Computed values

- monoclinic TiSr2SiO6 in P2_1/m, #11: DFT-r2SCAN density 4.35 g/cm³, energy above competing phases 82 meV/atom, cohesive energy 6.28 eV/atom
- tetragonal SnSr3S4 in I4/mmm, #139, (001) surface, Sr2S2-terminated, with SrSnS2 beneath, from the bulk band edges: r2SCAN+rVV10 surface ionization energy 3.04 eV
- W5N6 in P63/mcm: r2SCAN+rVV10 bulk modulus 360 GPa
- rhombohedral PbSiCSn in R3m, #160: DFT-PBEsol theoretical band gap 0.00 eV
- Sr2V2O7 in P-1: DFT-r2SCAN formation energy -3.02 eV/atom
- K2MgMnF6 in Fm-3m: r2SCAN+U shifted to the HSE06 gap refractive index at long wavelengths 1.44, electronic permittivity 2.07, refractive index at 589 nm 1.45, Abbe number 100, onset of direct absorption at 1 per μm 7.64 eV, theoretical onset above band gap 1.92 eV
- monoclinic VPaPbO5 in C2/c, #15: DFT-r2SCAN sizes of spin moments (with spin-orbit coupling, V) 1.36 μB, net spin moment (with spin-orbit coupling) 1.97 μB per formula unit
- rhombohedral Rh3TiCa2 in R-3m, #166: PET-OMat-S (machine-learned potential) elastic constant C44 22.80 GPa, Poisson's ratio (Hill average) 0.337, longitudinal speed of sound in a polycrystal 4.793 km/s, transverse speed of sound in a polycrystal 2.375 km/s, elastic Debye temperature 299.4 K
- tetragonal ZnAgAu2 in P4/mmm, #123, neutral N interstitial (N_i), relative to the pure elements, supercell of 32 atoms: SG4 (remark: doubtful: it includes the strain energy of another functional's geometry) formation energy 2.71 eV
- crystalline Os3Cu on an a-ZrO2 substrate, with 7 O/nm² at the interface: DFT-r2SCAN (remark: a learned potential made the glass; this method failed its lab check) effective work function 5.572 eV
- tetragonal InHf8 in I4/mmm, #139: DFT-r2SCAN formation energy -0.06 eV/atom
- tetragonal Bi2SnGaAl in P4/mmm, #123, m/n superlattice, m = 2, n = 2: DFT-r2SCAN (remark: doubtful: it relaxed to a cell whose proportions differ from the given one's by over 8%) volume 27.2 Å³/atom
- monoclinic ordered Ba0.2Sr0.8O in C2/m, #12: DFT-r2SCAN highest polar longitudinal frequency 465 cm-1
- trigonal Mo2Ta3Nb4 in P-3m1, #164: r2SCAN+SOC volume 17.4 Å³/atom
- tetragonal ZnRh9Mg2 in P4/mmm, #123: r2SCAN+D3(BJ) density of states within about 0.4 eV of the Fermi level 1.033 states/eV per atom
- chalcopyrite AgAlTe2 (103)/chalcopyrite AgGaTe2 (103) heterojunction, lattice match 3: r2SCAN+rVV10 with dielectric-dependent hybrid r2SCAN band edges (remark: not checked against measurements) valence offset (film less substrate) -0.36 eV, conduction offset (film less substrate) 0.77 eV